r2SCAN, at 300 K with vibrations predicts that B1 hafnium monocarbide has a conventional cell volume (8 atoms) of 100.7 Å³.
TPSS gives PbAl4 in I4/m a unit cell volume (Z = 2) of 198.5 Å³ and a volume per atom of 19.85 Å³.
r²SCAN predicts that V3Rh5Pd in P63/mcm has a unit-cell volume of 247.9 Å³ and a number of atoms in the cell of 18.
r²SCAN predicts that NiAs-type SnPt in P6_3/mmc has a cell volume V of 81.20 Å³ and a number of formula units Z of 2.
SevenNet-0 (machine-learned potential) gives BiScY2O6 in R3 a unit cell volume (hexagonal axes) of 440.9 Å³ and a number of atoms in the cell of 30.
r²SCAN predicts that C7Sn in P3m1 has a volume of the conventional unit cell of 63.04 Å³ and a number of formula units Z of 1.
GGA-PBE predicts that wurtzite gallium(III) antimonide in P6_3mc has a unit cell volume of 119.7 Å³ and a number of formula units Z of 2.
SevenNet-l3i5 (machine-learned potential) gives Zn3CaSeTe3 in R3m a conventional cell volume (hexagonal axes) of 746.2 Å³, a number of atoms in the cell of 24 and a volume per atom of 31.09 Å³.
r2SCAN+U+rVV10 predicts that CoBrCl in I2_12_12_1 has a unit cell volume of 319.3 Å³ and a number of atoms in the cell of 12.
r2SCAN+rVV10 predicts that Sr2CaAsCl3 in P4/mmm has a unit cell volume of 211.0 Å³ and a number of formula units Z of 1.
AM05 gives Cu2MgO3 in Cmc2_1 (remark: doubtful) a volume of the unit cell (24 atoms) of 279.2 Å³.
r2SCAN+rVV10 predicts that YAl2AsSe6 in P1 has a volume of the conventional unit cell (10 atoms) of 272.0 Å³.
r2SCAN+D3(BJ)-ATM predicts that SnBaS2 in P2_1/c has a cell volume V of 464.1 Å³ and a number of formula units Z of 4.
r²SCAN predicts that KNa4Ca4As4O16F in I4/m has a unit-cell volume of 804.6 Å³ and a number of formula units Z of 2.
r²SCAN gives Ga6Ni2Co3Rh in I4/mmm (remark: doubtful) a unit cell volume of 293.2 Å³ and a number of formula units Z of 2.
GGA-PBEsol predicts that Sc5S6 in C2/m has a cell volume V (Z = 2) of 402.4 Å³.
r²SCAN gives CaGe2O5 in Pbam a unit cell volume of 347.2 Å³ and a number of formula units Z of 4.
r²SCAN gives Pd3CdCa8 in P422 a unit-cell volume (Z = 1) of 346.9 Å³.
HSE06 gives ZnRu3Si4 in P-4n2 a cell volume (32 atoms) of 427.8 Å³.
GGA-PBE predicts that ScNb3 in P2/m has a volume of the unit cell of 76.21 Å³ and a number of atoms in the cell of 4.
r²SCAN predicts that MoTi2Zr2 in R-3m has a volume of the unit cell (hexagonal axes, Z = 3) of 288.0 Å³.
r2SCAN+D3(BJ) predicts that In3GaS4 in Cm has a unit-cell volume of 402.3 Å³, a number of formula units Z of 2 and a volume per atom of 25.14 Å³.
r²SCAN gives Al3Pd2Ti in P4/mmm a unit-cell volume (Z = 1) of 89.16 Å³ and a volume per atom of 14.86 Å³.
r2SCAN+rVV10 predicts that BiFrCl14 in P1 has a unit-cell volume (Z = 1) of 541.9 Å³.